First-principles data

DFT-r2SCAN predicts that ordered In0.5Al0.5Sb (space group P-4m2, #115) has an explicit (electron-phonon) part of the temperature derivative of the energy gap at 300 K of -0.31 meV/K, a fixed-lattice el-ph contribution to ΔE_g(ZPR) of -30 meV and a phonon-induced band gap shift at 300 K (fixed lattice, including zero-point motion) of -105 meV.
DFT-r2SCAN gives double perovskite Ba2InTaO6 a temperature coefficient of the band gap at 300 K of -0.87 meV/K, a zero-point renormalization of the band gap of -593 meV, a band gap renormalization at 300 K of -740 meV, a change in band gap from 0 to 300 K of -147 meV and a ⟨ε_∞⟩ of 4.30.
DFT-r2SCAN gives BaSi6N8 (space group Imm2, #44) a temperature coefficient of the band gap at 300 K of -0.55 meV/K, a zero-point renormalization of the band gap of -485 meV, a band gap renormalization at 300 K of -571 meV, a change in band gap from 0 to 300 K of -86 meV and a ⟨ε_∞⟩ of 4.40.
DFT-r2SCAN gives 2H-MoS2 an explicit (electron-phonon) part of the temperature derivative of the energy gap at 300 K of -0.17 meV/K, a fixed-lattice el-ph contribution to ΔE_g(ZPR) of -40 meV and a phonon-induced band gap shift at 300 K (fixed lattice, including zero-point motion) of -70 meV.
DFT-r2SCAN gives ZnAlPS (space group R3m) a temperature coefficient of the band gap at 300 K of -0.45 meV/K, a zero-point renormalization of the band gap of -113 meV, a band gap renormalization at 300 K of -200 meV, a change in band gap from 0 to 300 K of -87 meV and a ⟨ε_∞⟩ of 6.30.
DFT-r2SCAN predicts that tetragonal perovskite PbTiO3 has an explicit (electron-phonon) part of the temperature derivative of the energy gap at 300 K of -0.40 meV/K, a fixed-lattice el-ph contribution to ΔE_g(ZPR) of -284 meV and a phonon-induced band gap shift at 300 K (fixed lattice, including zero-point motion) of -361 meV.
DFT-r2SCAN gives Cu6Zn3As4S12 (space group R3, #146) an explicit (electron-phonon) part of the temperature derivative of the energy gap at 300 K of -0.34 meV/K, a fixed-lattice el-ph contribution to ΔE_g(ZPR) of -76 meV and a phonon-induced band gap shift at 300 K (fixed lattice, including zero-point motion) of -139 meV.
Measurements on MgF2 (rutile, P42/mnm) find an electronic permittivity of 1.9. DFT-r2SCAN predicts that alpha-PbO2-type MgF2 has a temperature coefficient of the band gap at 300 K of -1.64 meV/K, a zero-point renormalization of the band gap of -1052 meV, a band gap renormalization at 300 K of -1295 meV, a change in band gap from 0 to 300 K of -243 meV and a ⟨ε_∞⟩ of 2.00.
DFT-r2SCAN predicts that antiperovskite Ca3BiN has an explicit (electron-phonon) part of the temperature derivative of the energy gap at 300 K of 0.04 meV/K, a fixed-lattice el-ph contribution to ΔE_g(ZPR) of -38 meV and a phonon-induced band gap shift at 300 K (fixed lattice, including zero-point motion) of -22 meV.
DFT-r2SCAN predicts that IrSb2 (space group P21/c, #14) has an explicit (electron-phonon) part of the temperature derivative of the energy gap at 300 K of -0.50 meV/K, a fixed-lattice el-ph contribution to ΔE_g(ZPR) of -61 meV and a phonon-induced band gap shift at 300 K (fixed lattice, including zero-point motion) of -173 meV.
DFT-r2SCAN gives chalcopyrite Ga0.5Al0.5As (space group I-42d, #122) a slope of E_g(T) at 300 K from lattice expansion alone of -0.13 meV/K, a thermal-expansion term of the zero-point band-gap renormalisation of -28 meV and a thermal expansion contribution to the band gap renormalization at 300 K (including zero-point expansion) of -46 meV.
DFT-r2SCAN predicts that Ba4Te2SeS (space group P2/m) has a slope of E_g(T) at 300 K from lattice expansion alone of 0.07 meV/K, a thermal-expansion term of the zero-point band-gap renormalisation of 6 meV and a thermal expansion contribution to the band gap renormalization at 300 K (including zero-point expansion) of 23 meV.
DFT-r2SCAN predicts that Al5P3Se3 (space group Pmm2, #25) has a temperature coefficient of the band gap at 300 K of -0.49 meV/K, a zero-point renormalization of the band gap of -112 meV, a band gap renormalization at 300 K of -213 meV, a change in band gap from 0 to 300 K of -101 meV and a ⟨ε_∞⟩ of 6.40.
DFT-r2SCAN gives zinc-blende GaN (space group F-43m) a slope of E_g(T) at 300 K from lattice expansion alone of -0.09 meV/K, a thermal-expansion term of the zero-point band-gap renormalisation of -50 meV and a thermal expansion contribution to the band gap renormalization at 300 K (including zero-point expansion) of -62 meV.
DFT-r2SCAN predicts that orthorhombic Cu2CdGeS4 has a slope of E_g(T) at 300 K from lattice expansion alone of -0.12 meV/K, a thermal-expansion term of the zero-point band-gap renormalisation of -28 meV and a thermal expansion contribution to the band gap renormalization at 300 K (including zero-point expansion) of -49 meV.
DFT-r2SCAN gives Ca2HfO4 (space group Pbam, #55) an explicit (electron-phonon) part of the temperature derivative of the energy gap at 300 K of -0.69 meV/K, a fixed-lattice el-ph contribution to ΔE_g(ZPR) of -504 meV and a phonon-induced band gap shift at 300 K (fixed lattice, including zero-point motion) of -608 meV.
DFT-r2SCAN gives marcasite-type RuTe2 a slope of E_g(T) at 300 K from lattice expansion alone of -0.14 meV/K, a thermal-expansion term of the zero-point band-gap renormalisation of -14 meV and a thermal expansion contribution to the band gap renormalization at 300 K (including zero-point expansion) of -46 meV.